The Mg–vacancy complex (Mg_Ga–Vac_O) in beta-Ga2O3 [C2/m] was studied in r²SCAN, where its complex binding energy (> 0 is attractive) for Mg_Ga^- + Vac_O^2+ -> (Mg_Ga–Vac_O)^+ equals 0.82 eV and its complex binding energy (> 0 is attractive) for Mg_Ga^- + Vac_O^0 -> (Mg_Ga–Vac_O)^- equals 0.27 eV.

A neutral P vacancy defect in molybdenum phosphide (MoP2) [Cmc2_1] (4a site (0, 0.3, 0.2), P-rich conditions) was studied in r²SCAN, where its formation energy without structural relaxation equals 3.48 eV and its change in net magnetic moment equals 0.0 μB.

Within r²SCAN+U, copper manganese oxide (CuMn3O8) [R-3m] is found to have a maximum integrated spin magnetization within an atomic sphere of 2.62 μB.

Within r²SCAN, SrNiRuSi2 [I-4m2] is found to have a V/N of 17.5 A^3/atom.

Within r²SCAN+rVV10, Ta2SiO7 [C2] is found to have a ρ_calc of 6.96 g/cm3, an E_compound − E_competing phases of 36 meV/atom and a crystal binding energy relative to isolated atoms of 7.22 eV per atom.

Within BLYP, the (10-10) face of Mg-Au-Ag-Al compound MgAu2AgAl2 [P-3m1] (3.9 Å thick film) is found to have a WF of 3.65 eV.

Within HSE06, Ga3CuP2S2 [P-4m2] is found to have a calculated min. direct gap of 1.847 eV.

Electrons in Ag2CdSiO4 [I-4] was studied in HSE06 with spin–orbit coupling, where its Seebeck coefficient S at T = 900 K and doping concentration 1e+18 cm⁻³ equals -503 μV/K, its Seebeck coefficient S at T = 900 K and doping concentration 1e+19 cm⁻³ equals -307 μV/K and its Seebeck coefficient S at T = 900 K and doping concentration 1e+20 cm⁻³ equals -132 μV/K.

Within r²SCAN+U+rVV10, CrS2O8Cl [C2/m] is found to have a V/N of 13.4 A^3/atom.

Within r²SCAN, protactinium carbide (PaC2) [I4/mmm] is found to have a ⟨q_Bader⟩(Pa) of 2.19 e and a ⟨q_Bader⟩(C) of -1.09 e.

Within r²SCAN, iron silicide (Fe5Si3) [Cmmm] is found to have an elastic constant C11 of 399 GPa, an elastic constant C12 of 158 GPa, an elastic constant C13 of 182 GPa, an elastic constant C22 of 460 GPa, an elastic constant C23 of 123 GPa and an elastic constant C33 of 479 GPa.

Within r²SCAN, CsN2H5 [Pnma] is found to have a ⟨q_Bader⟩(Cs) of 0.85 e, a ⟨q_Bader⟩(N) of -1.28 e and a ⟨q_Bader⟩(H) of 0.34 e.